First-principles data

Calculations on Zr3Ti3Sn2 in P-6m2 with MACE-MPA-0 (machine-learned potential) yield a cell volume of 160.3 Å³, a number of formula units Z of 1 and a volume per atom of 20.04 Å³.

Calculations on Cs4Pa3USe12 in Im-3m with r2SCAN+rVV10 yield a unit cell volume (40 atoms) of 1320 Å³.

Calculations on MnGeS3 in P21/c with r2SCAN+rVV10 yield a cell volume V of 478.4 Å³ and a number of atoms in the cell of 20.

Calculations on Ge3Si2C in I-4m2 with PET-OMAD-S (machine-learned potential) yield a volume of the conventional unit cell of 214.3 Å³ and a number of formula units Z of 2.

With GGA-PBEsol, we obtain for La3Al2Sn2 in Immm a unit-cell volume of 394.4 Å³, a number of atoms in the cell of 14 and a volume per atom of 28.17 Å³.

Calculations on Lu2HfO5 in Cmcm with PBE0 yield a cell volume of 477.4 Å³ and a number of formula units Z of 4.

Calculations on MoCSi in I4mm with GGA-PBEsol yield a unit cell volume of 68.60 Å³ and a number of atoms in the cell of 6.

Calculations on NdO(OH) in P21 with r2SCAN+rVV10 yield a conventional cell volume of 99.20 Å³ and a number of atoms in the cell of 8.

With BEEF-vdW, we obtain for Pt3Ni5 in I-4m2 a unit cell volume of 208.9 Å³ and a number of atoms in the cell of 16.

Calculations on RhPt in Pm-3m with GGA-PBEsol yield a volume of the conventional unit cell of 29.10 Å³, a number of atoms in the cell of 2 and a volume per atom of 14.55 Å³.

With SevenNet-l3i5+D3(BJ) (machine-learned potential), we obtain for LuScCF2 in C2/m a unit cell volume (20 atoms) of 272.2 Å³.

Calculations on NaGeSiN3 in Cm with LDA yield a cell volume of 269.5 Å³ and a number of formula units Z of 4.

Calculations on GdIr3 in Pm-3m with r²SCAN yield a volume of the conventional unit cell (4 atoms) of 66.45 Å³.

Calculations on GeSi3 in Pmmn with GGA-PBEsol yield a cell volume (8 atoms) of 165.1 Å³ and a volume per atom of 20.64 Å³.

With GGA-PBEsol, we obtain for Hf3PdCoAgAl3 in P-6 a unit cell volume (Z = 1) of 149.5 Å³.

With r²SCAN, we obtain for BaMgAg4 in Cmmm a conventional cell volume of 279.2 Å³ and a number of formula units Z of 2.